N₅NbSc₄ (I4/m) by r2SCAN with the coupling to phonons → Sommerfeld coefficient γ in r2SCAN 9.82 mJ/(mol K²)
AsSc₂Se (P6₃/mmc) by r2SCAN with the coupling to phonons → Sommerfeld coefficient γ in r2SCAN 6.53 mJ/(mol K²)